First-principles data

| formula | symmetry | method | result |
|---|---|---|---|
| tetragonal Pt₂CuAl | P4/mmm, No. 123 | PBE | length of lattice vector a 3.998 Å; c 3.532 Å; D_calc 14.14 g/cm^3; avg. NN distance rNN 2.667 Å; shortest Al–neighbor distance in the first coordination shell 2.667 Å; maximum distance from Al to its first-shell neighbors 2.827 Å |
| monoclinic Na₂PtBr₆ | P2₁/c, No. 14 | r2SCAN+rVV10 | net magnetization 0.00 μB per atom |
| trigonal LiNb₂Se₄ | P3̄m1, No. 164 | r2SCAN+D4 | D_calc 6.08 g/cm^3; N(EF) 0.481 per eV per atom |
| cubic Y₃AlN | Pm3̄m, No. 221 | r2SCAN | enthalpy of formation -1.06 eV/atom |